Simulation summary

the Zr-Ag compound ZrAg5 (space group Cmmm, no. 65) was studied in vdW-DF3-opt2, where its volume of the conventional unit cell equals 217.0 Å³ and its number of atoms in the cell equals 12.
Within r2SCAN+rVV10, magnesium nickel iron oxide (MgNiFe2O6) (space group R-3, no. 148) is found to have a volume of the conventional unit cell (hexagonal axes) of 573.6 Å³, a number of formula units Z of 6 and a volume per atom of 9.560 Å³.
Within r2SCAN meta-GGA, lithium lead hydride (LiPbH3) (space group Pm-3m, no. 221) is found to have a volume of the conventional unit cell of 54.10 Å³ and a number of formula units Z of 1.
CaP3O8F (space group P21, no. 4) was studied in r2SCAN meta-GGA, where its volume of the conventional unit cell (Z = 2) equals 351.0 Å³.
the Ag-Hg compound Ag2Hg (space group I4/mmm, no. 139) was studied in DFT (PBE), where its volume of the conventional unit cell equals 117.0 Å³ and its number of atoms in the cell equals 6.
Lu4O4HF3 (space group Pm) was studied in HSE06 hybrid DFT, where its volume of the conventional unit cell (Z = 1) equals 148.9 Å³.
Within r2SCAN+U, Li5Fe2Al3O10 (space group C2/m) is found to have a volume of the conventional unit cell of 338.8 Å³ and a number of atoms in the cell of 40.
TaP (tantalum phosphide) (space group P-6m2, no. 187) was studied in DFT (PBEsol), where its volume of the conventional unit cell equals 31.00 Å³ and its number of formula units Z equals 1.
C3N4 (space group P-6m2) was studied in r2SCAN+rVV10, where its volume of the conventional unit cell equals 66.57 Å³ and its number of atoms in the cell equals 7.
silver gold indium telluride (AgAuIn2Te4) (space group P-42m, no. 111) was studied in r2SCAN+rVV10, where its volume of the conventional unit cell (16 atoms) equals 536.0 Å³.
rhodium germanide (RhGe4) (space group P3121, no. 152) was studied in DFT (PBEsol), where its volume of the conventional unit cell equals 257.6 Å³, its number of atoms in the cell equals 15 and its volume per atom equals 17.17 Å³.
strontium cobalt indium germanide (SrCo4In2Ge4) (space group I-42m, no. 121) was studied in r2SCAN meta-GGA, where its volume of the conventional unit cell (22 atoms) equals 365.4 Å³.
MnN2F4 (space group C2/m) was studied in r2SCAN+U+rVV10, where its volume of the conventional unit cell (Z = 2) equals 196.3 Å³ and its volume per atom equals 14.02 Å³.
potassium mercury oxide (K2HgO2) (space group I4/mmm, no. 139) was studied in r2SCAN meta-GGA, where its volume of the conventional unit cell (10 atoms) equals 212.2 Å³.
Within vdW-DF3-opt2, Y2C electride (space group R-3m) is found to have a volume of the conventional unit cell (hexagonal axes) of 201.8 Å³, a number of atoms in the cell of 9 and a volume per atom of 22.42 Å³.
Within r2SCAN meta-GGA, the Y-Sc-Ni-Al compound YScNi2Al4 (space group Amm2, no. 38) is found to have a volume of the conventional unit cell of 267.5 Å³ and a number of atoms in the cell of 16.
Within DFT (PBEsol), lutetium aluminum hafnium oxide (LuAlHfO5) (space group Amm2, no. 38) is found to have a volume of the conventional unit cell (Z = 4) of 413.0 Å³ and a volume per atom of 12.90 Å³.
hafnium indium carbide MAX phase was studied in r2SCAN+rVV10, where its volume of the conventional unit cell equals 139.3 Å³ and its number of atoms in the cell equals 8.
Within DFT (PBEsol), lanthanum gallium oxide (La4Ga2O) (space group I4/mmm, no. 139) is found to have a volume of the conventional unit cell of 370.5 Å³ and a number of atoms in the cell of 14.
NbGe2 (niobium digermanide) (space group I4/mmm, no. 139) was studied in DFT (PBE), where its volume of the conventional unit cell (6 atoms) equals 99.37 Å³.
Pt3Cu2Al2 (space group I4/mmm) was studied in DFT (PBEsol), where its volume of the conventional unit cell (Z = 2) equals 189.3 Å³.
the Sr-Au-Bi compound SrAuBi (space group P63/mmc, no. 194) was studied in SevenNet-l3i5 (machine-learned potential), where its volume of the conventional unit cell equals 186.5 Å³ and its number of atoms in the cell equals 6.
palladium platinum silicide (Pd3Pt3Si2) (space group Pmmm, no. 47) was studied in SevenNet-l3i5 (machine-learned potential), where its volume of the conventional unit cell (8 atoms) equals 118.1 Å³ and its volume per atom equals 14.76 Å³.
the Mn-Ni-Cu compound Mn2Ni3Cu (space group P4/mmm, no. 123) was studied in MACE-MPA-0 (machine-learned potential), where its volume of the conventional unit cell equals 73.01 Å³, its number of atoms in the cell equals 6 and its volume per atom equals 12.17 Å³.
Sn3Si3N8 (space group Pm, no. 6) was studied in r2SCAN meta-GGA, where its volume of the conventional unit cell (14 atoms) equals 185.7 Å³.
Within PET-OMat-S (machine-learned potential), Sc3Al2N5 (space group Immm) is found to have a volume of the conventional unit cell (20 atoms) of 208.8 Å³ and a volume per atom of 10.44 Å³.
Within r2SCAN meta-GGA, zinc manganese nitride (ZnMn2N3) (space group Immm, no. 71) is found to have a volume of the conventional unit cell (Z = 2) of 110.6 Å³.
TiTa2GeSi5 (space group C2, no. 5) was studied in r2SCAN meta-GGA, where its volume of the conventional unit cell (18 atoms) equals 261.5 Å³.
calcium niobium oxide (Ca2NbO4) (space group Pbam, no. 55) was studied in r2SCAN meta-GGA, where its volume of the conventional unit cell equals 179.9 Å³ and its number of atoms in the cell equals 14.
Within PET-MAD-S 1.6 (machine-learned potential), indium gallium antimonide (InGaSb2) (space group R-3m, no. 166) is found to have a volume of the conventional unit cell (hexagonal axes, 12 atoms) of 309.3 Å³.
Within r2SCAN meta-GGA, Ga4Sb3P (space group P-43m, no. 215) is found to have a volume of the conventional unit cell of 211.9 Å³, a number of formula units Z of 1 and a volume per atom of 26.49 Å³.
Within DFT (PBEsol), Mg2B2O5 (magnesium pyroborate) (space group P-1, no. 2) is found to have a volume of the conventional unit cell of 171.5 Å³ and a number of atoms in the cell of 18.